Simulation summary

Ni2MnV3(PO4)6 [P1]; r2SCAN+U shifted to the HSE06 gap; n (λ = 589 nm, E at 29° to c): 1.40; refractive index for 589 nm light polarised at an angle of 58° to the a-axis: 1.67; refractive index at 589 nm in a direction 49° from the b axis: 1.82
Er(SeO3)Cl [Pnma]; r2SCAN shifted to the HSE06 gap; refractive index n_a at 589 nm: 1.77; refractive index along the b axis at 589 nm: 1.81; RI at 589 nm (along c): 1.87
KNa2P [Pmmn]; r2SCAN+rVV10 shifted to the HSE06 gap; refractive index n_a at 589 nm: 2.66; refractive index along the b axis at 589 nm: 2.87; RI at 589 nm (along c): 3.07
CsAcW₂O₇ [P4/mmm, No. 123]; r2SCAN+U shifted to the HSE06 gap; n_o(589 nm): 2.35; RI at 589 nm (along c): 2.24
Sr₅Bi₂OS [P4/mmm, No. 123]; r2SCAN+rVV10 shifted to the HSE06 gap; n_o(589 nm): 3.22; RI at 589 nm (along c): 3.39
CsNaRuCl₆ [C2, No. 5]; r2SCAN+rVV10 shifted to the HSE06 gap; n (λ = 589 nm, E at 12° to c): 1.79; refractive index for 589 nm light polarised at an angle of 14° to the a-axis: 1.85; refractive index along the b axis at 589 nm: 1.91
Rb2VBr6 [Immm]; r2SCAN+U+rVV10 shifted to the HSE06 gap; refractive index n_a at 589 nm: 3.06; refractive index along the b axis at 589 nm: 2.90; RI at 589 nm (along c): 2.93
MgZnTe₂ [Pmc2₁, No. 26]; r2SCAN+rVV10 shifted to the HSE06 gap; refractive index n_a at 589 nm: 2.68; refractive index along the b axis at 589 nm: 2.65; RI at 589 nm (along c): 2.67
RbTaCl₆ [C2/c, No. 15]; r2SCAN+rVV10 shifted to the HSE06 gap; refractive index along c* at a wavelength of 589 nm: 2.01; refractive index along the b axis at 589 nm: 2.02; refractive index n_a at 589 nm: 2.03
CsHg₅Cl₁₁ [C2/m, No. 12]; r2SCAN+rVV10 shifted to the HSE06 gap; refractive index for 589 nm light polarised at an angle of 5° to the a-axis: 1.85; refractive index along the b axis at 589 nm: 1.86; refractive index at 589 nm approximately along c*: 2.11
Cs2BaPbSb2 [Pmc21]; r2SCAN+rVV10 shifted to the HSE06 gap; refractive index n_a at 589 nm: 3.96; refractive index along the b axis at 589 nm: 3.94; RI at 589 nm (along c): 3.66
Ag2MnCl6 [R-3]; r2SCAN+U+rVV10 shifted to the HSE06 gap; n_o(589 nm): 3.07; RI at 589 nm (along c): 3.15
CoMn₂O₄ [P1, No. 1]; r2SCAN+U shifted to the HSE06 gap; refractive index for 589 nm light polarised at an angle of 35° to the a-axis: 2.22; n (λ = 589 nm, E at 16° to c): 2.55; refractive index at 589 nm in a direction 39° from the b axis: 2.69
RbFeSe₂ [C2/c, No. 15]; r2SCAN+rVV10 shifted to the HSE06 gap; refractive index along the b axis at 589 nm: 2.55; refractive index for 589 nm light polarised at an angle of 35° to the a-axis: 2.65; n (λ = 589 nm, E at 12° to c): 2.97
C₁₂H₁₄Cl₂N₆O₄ [P-1, No. 2]; r2SCAN+rVV10 shifted to the HSE06 gap; refractive index for 589 nm light polarised at an angle of 31° to the a-axis: 1.59; n (λ = 589 nm, E at 49° to c): 1.83; n (λ = 589 nm, E at 42° to c): 1.88
K₅CrO₄F₂ [Amm2, No. 38]; r2SCAN+U shifted to the HSE06 gap; refractive index n_a at 589 nm: 1.62; refractive index along the b axis at 589 nm: 1.61; RI at 589 nm (along c): 1.60
CuNBr [P2₁/c, No. 14]; r2SCAN+rVV10 shifted to the HSE06 gap; refractive index for 589 nm light polarised at an angle of 25° to the a-axis: 1.95; refractive index along the b axis at 589 nm: 1.97; n (λ = 589 nm, E at 25° to c): 1.99
CaGa₂S₄ [Fddd, No. 70]; r2SCAN shifted to the HSE06 gap; refractive index n_a at 589 nm: 2.45; refractive index along the b axis at 589 nm: 2.33; RI at 589 nm (along c): 2.28
FeCrF₆ [R-3, No. 148]; r2SCAN+U shifted to the HSE06 gap; n_o(589 nm): 1.64; RI at 589 nm (along c): 1.66
SrHfGeO₅ [C2/c, No. 15]; r2SCAN shifted to the HSE06 gap; refractive index n for 589 nm light polarised nearly normal to the b–c plane: 1.81; refractive index along the b axis at 589 nm: 1.85; n (λ = 589 nm, E at 6° to c): 1.88
LaCmO₂Cl₂ [P4mm, No. 99]; r2SCAN shifted to the HSE06 gap; n_o(589 nm): 2.04; RI at 589 nm (along c): 2.00
Na4ZnTeO6 [C2]; r2SCAN shifted to the HSE06 gap; refractive index along c* at a wavelength of 589 nm: 1.74; refractive index along the b axis at 589 nm: 1.78; refractive index n_a at 589 nm: 1.78
CdTh(AsO₄)₂ [I-4m2, No. 119]; r2SCAN shifted to the HSE06 gap; n_o(589 nm): 1.83; RI at 589 nm (along c): 1.91
C₆H₁₁I₃N₂ [P-1, No. 2]; r2SCAN+rVV10 shifted to the HSE06 gap; refractive index for 589 nm light polarised at an angle of 31° to the a-axis: 1.70; n (λ = 589 nm, E at 33° to c): 1.81; refractive index at 589 nm in a direction 5° from the b axis: 4.13
RbLiOsO4 [I-4]; r2SCAN shifted to the HSE06 gap; n_o(589 nm): 2.01; RI at 589 nm (along c): 1.76
RbFeBr3 [P-1]; r2SCAN+U+rVV10 shifted to the HSE06 gap; refractive index for 589 nm light polarised at an angle of 30° to the a-axis: 1.79; n (λ = 589 nm, E at 22° to c): 1.83; refractive index at 589 nm in a direction 29° from the b axis: 1.85
C₁₇H₁₃NO₄ [P2₁, No. 4]; r2SCAN+rVV10 shifted to the HSE06 gap; refractive index along the b axis at 589 nm: 1.71; refractive index n for 589 nm light polarised nearly normal to the b–c plane: 1.93; n (λ = 589 nm, E at 4° to c): 2.22
Na₂Lu(CO₃)₂F [C2/c, No. 15]; r2SCAN shifted to the HSE06 gap; n (λ = 589 nm, E at 32° to c): 1.55; refractive index along the b axis at 589 nm: 1.60; refractive index for 589 nm light polarised at an angle of 35° to the a-axis: 1.62
W3MoS8 [P-6m2]; r2SCAN+rVV10 shifted to the HSE06 gap; n_o(589 nm): 4.45; RI at 589 nm (along c): 3.03
Cs₂Ni₂PtSe₄ [Fmmm, No. 69]; r2SCAN+rVV10 shifted to the HSE06 gap; refractive index n_a at 589 nm: 3.06; refractive index along the b axis at 589 nm: 3.10; RI at 589 nm (along c): 3.66
Rb₃Ce₂NpS₆ [C2/m, No. 12]; r2SCAN+rVV10 shifted to the HSE06 gap; refractive index along c* at a wavelength of 589 nm: 2.09; refractive index along the b axis at 589 nm: 2.38; refractive index n_a at 589 nm: 2.38
SrV13O18 [P1]; r2SCAN+U shifted to the HSE06 gap; n (λ = 589 nm, E at 31° to c): 3.16; refractive index for 589 nm light polarised at an angle of 19° to the a-axis: 2.81; refractive index at 589 nm in a direction 36° from the b axis: 4.59